{"compound": "Cu2MnSiS3Se", "space_group": "Cm", "method": "LDA", "remark": "another spin order may be lower", "magnetic moment [μB per formula unit]": 5.00}
{"compound": "FeNi3Ge4", "space_group": "Pm", "method": "r²SCAN", "magnetic moment [μB/formula unit]": 0.00}
{"compound": "PaTaO5", "space_group": "C2/c", "method": "r²SCAN", "total spin moment [μB per formula unit]": 0.00}
{"compound": "GdLu5N6", "space_group": "C2/m", "method": "HSE06", "remark": "another spin order may be lower", "total magnetic moment [μB/formula unit]": 7.00}
{"compound": "TiVO3", "space_group": "R-3", "method": "PBEsol", "remark": "not the ground state", "net magnetic moment [μB/formula unit]": 1.28}
{"compound": "Fe2CoPd", "space_group": "P2/m", "method": "PBE", "remark": "another spin order may be lower", "total spin moment per formula unit [μB]": 7.49}
{"compound": "CsNa2Au3P2", "space_group": "R-3m", "method": "optB86b-vdW", "magnetic moment per formula unit [μB]": 0.00}
{"compound": "Sr3ScTiO6", "space_group": "R-3c", "method": "r2SCANh", "magnetic moment [μB/formula unit]": 0.00}